At the PBEsol level, ordered Sc2Si1.5Ge0.5O7 (Pm) shows a unit cell volume (22 atoms) of 249.4 Å³.
According to r²SCAN, PuScBa2O6 (Fm-3m) has a conventional cell volume (Z = 4) of 607.6 Å³.
At the LDA level, Zn5CuNi2 (I4/mmm) shows a cell volume of 188.2 Å³, a number of formula units Z of 2 and a volume per atom of 11.76 Å³.
According to PBEsol, TiVAs (P4/nmm) has a cell volume V of 86.48 Å³ and a number of formula units Z of 2.
At the r²SCAN+rVV10 level, AlLi8 (I4/mmm) shows a unit cell volume of 340.6 Å³, a number of atoms in the cell of 18 and a volume per atom of 18.92 Å³.
According to HSEsol, ordered MnCo2In2.5Ga0.5 (I4/mmm) (remark: doubtful) has a unit-cell volume (24 atoms) of 391.0 Å³.
According to r²SCAN, Be3H4ClF (P1) has a unit cell volume of 104.9 Å³ and a number of atoms in the cell of 9.
According to r²SCAN+rVV10, OsOF2 (Cmc2_1) has a conventional cell volume (Z = 4) of 190.9 Å³.
According to PBEsol, Al2In4As3P3 (P3m1) has a unit cell volume (12 atoms) of 299.3 Å³.
At the r²SCAN+rVV10 level, Hg3SO4 (Cm) shows a unit cell volume of 280.2 Å³ and a number of formula units Z of 2.
At the HSE06+D3 level, CI4 (I-42m) shows a volume of the conventional unit cell (Z = 2) of 406.9 Å³.
According to PBEsol, Zn3Ca2S5 (R3m) has a volume of the unit cell (hexagonal axes, 30 atoms) of 689.8 Å³.
According to r²SCAN+U+rVV10, VMgTlCl6 (C2/c) has a volume of the unit cell of 966.6 Å³ and a number of atoms in the cell of 36.
At the r²SCAN level, AgIr3O8 (C2/m) shows a unit cell volume (24 atoms) of 264.7 Å³ and a volume per atom of 11.03 Å³.
According to PBEsol, NaRh5In4 (C2/m) has a conventional cell volume of 321.8 Å³, a number of atoms in the cell of 20 and a volume per atom of 16.09 Å³.
At the HSE06 level, MoV4Ti (Cmmm) shows a unit cell volume of 168.2 Å³ and a number of atoms in the cell of 12.
According to PET-OMat-S (machine-learned potential), NbGaO4 (Cmmm) has a cell volume (12 atoms) of 137.2 Å³.
At the r²SCAN+rVV10 level, AgNO3 (P4_332) shows a unit cell volume of 533.2 Å³ and a number of atoms in the cell of 20.
At the r²SCAN level, Ti5NiN (C2/m) shows a volume of the unit cell of 398.4 Å³ and a number of formula units Z of 4.
At the r²SCAN level, LaAuGe (P-6m2) shows a cell volume V (Z = 1) of 72.42 Å³.
According to PET-MAD-S 1.6 (machine-learned potential), Ca6Ag6SbAsP4 (P-6) has a volume of the conventional unit cell of 378.1 Å³ and a number of formula units Z of 1.
According to PBEsol, Zn5SeTe4 (I-4) has a volume of the conventional unit cell of 535.7 Å³ and a number of formula units Z of 2.
According to HSE06, CoMnLaGe2 (I-4m2) (remark: doubtful) has a volume of the unit cell of 193.3 Å³ and a number of atoms in the cell of 10.
At the r²SCAN+rVV10 level, NaI (P6_3/mmc) shows a unit cell volume (Z = 4) of 261.9 Å³.
At the PBEsol level, BaGa3Al (I4mm) shows a cell volume (Z = 2) of 223.4 Å³.
At the PBEsol level, Sn5Se5S (C2/m) shows a volume of the unit cell of 573.9 Å³ and a number of atoms in the cell of 22.
At the SG4 level, rocksalt ZnTe (Fm-3m) shows a unit cell volume (8 atoms) of 179.3 Å³ and a volume per atom of 22.41 Å³.
At the r²SCAN+rVV10 level, BiSbS3 (Pnma) shows a unit-cell volume (Z = 4) of 499.6 Å³.
At the revTPSS level, Ni3Sn-type Mg0.75Cd0.25 shows a cell volume V of 170.6 Å³ and a number of atoms in the cell of 8.
At the r²SCAN level, Zn3Be3Se4Te2 (P3m1) shows a unit cell volume of 262.7 Å³, a number of atoms in the cell of 12 and a volume per atom of 21.90 Å³.
According to PBEsol, TaPtAl (I4mm) has a unit cell volume (6 atoms) of 92.02 Å³ and a volume per atom of 15.34 Å³.
At the r²SCAN level, TaNbMo6 (P4/mmm) shows a cell volume of 129.0 Å³ and a number of atoms in the cell of 8.